| compound | symmetry | case | method | remark | result |
|---|---|---|---|---|---|
| amorphous SiO2/largely crystalline HfO2 with a layer of Ag-Sr oxide containing 75% Ag and 25% Sr | - | - | r2SCAN with HSE06's opening | a learned potential made the glass | theoretical band gap E_g of the slab 3.285 eV |
| tetragonal BaZnAsF | P4/nmm | O dopant on a F site (O_F) | r2SCAN with HSE06 band edges | - | transition level ε(0/-1) measured from the VBM 0.04 eV; transition level ε(0/-1) measured down from the CBM 0.97 eV |
| tetragonal Lu10CuAu | I4/mmm | +1.2% uniaxial strain along [001] | PBEsol | - | DOS within ~0.4 eV of E_F 1.244 states/eV per atom; total energy per atom referenced to zero strain 0.629 meV atom⁻¹; uniaxial normal stress (compression negative) 0.720 GPa |
| cubic Ba2CeTcO6 | Fm-3m | - | r2SCAN | - | per-atom electron population of the occupied Ba(5p) states 5.9; occupied Ba 5p band center relative to the valence band maximum -12.60 eV; per-atom electron population of the occupied Ce(5d) states 1.5; occupied Ce 5d band center relative to the valence band maximum -4.19 eV; per-atom electron population of the occupied Ce(4f) states 1.0; occupied Ce 4f band center relative to the valence band maximum -2.75 eV |
| cubic Nb3Au | Pm-3n | - | r2SCAN | - | spontaneous magnetization 0.11 T; spin polarisation P(E_F) 14 % |
| orthorhombic CuP2Se | Pbca | N dopant on a Se site (N_Se) | r2SCAN+rVV10 with HSE06 band edges | - | transition level ε(0/-1) measured from the VBM 0.74 eV; transition level ε(0/-1) measured down from the CBM 0.72 eV |
| orthorhombic SrPb4S5 | Immm | - | r2SCAN+rVV10 | - | hole eff. mass (b direction) 0.19 m0; m_h* (∥ a) 0.25 m0; c-axis hole mass m_h,c 0.46 m0 |
| rhombohedral ordered Cd0.2Zn0.8Se0.2Te0.8 (11-20) surface | R3m | 4.3 Å film | r2SCAN+SOC | doubtful: it includes the strain energy of another functional's geometry | specific surface energy 0.2 J m⁻² |
| rhombohedral ordered BaSe0.5S0.5 | R3m | - | r2SCAN+rVV10 | - | main component V_zz of the EFG tensor at Se 0.86 ×10²¹ V/m²; Se-site field-gradient asymmetry parameter 0.00; main component V_zz of the EFG tensor at S -0.62 ×10²¹ V/m²; S-site field-gradient asymmetry parameter 0.00; S quadrupolar coupling constant C_Q (absolute value) 1.03 MHz; position of the highest-frequency peak in the sulfur NQR spectrum 0.517 MHz |
| monoclinic Zr2Se2S | C2/m | - | r2SCAN | - | mass per unit volume 5.56 g/cm³; decomposition energy (negative if stable) 20 meV atom⁻¹; atomization energy per atom 5.55 eV per atom; density of states at the Fermi level 0.50 per eV per atom |
| Ca2Au4Al3 | Cmce | - | r2SCAN | - | unscreened Drude plasma frequency ħω_p 4.28 eV; minimum principal-axis bare plasma energy ħω_p,min 3.84 eV; lowest plasmon energy ħω_pl 9.38 eV; Q_LSP (−ε′/ε″) at 633 nm 0.86; opaque-surface solar absorptance α_sol 27 %; light transmittance τ_v of a 10 nm layer 26 % |
| NiSi2(111) (Fm-3m)/BaAg5(0001) (P6/mmm) interface | - | - | r2SCAN+rVV10 | - | work of separation W_sep 1.96 J m⁻²; shortest interatomic distance across the interface 2.50 angstrom; ΔΦ (NiSi2 relative to BaAg5) 0.524 eV |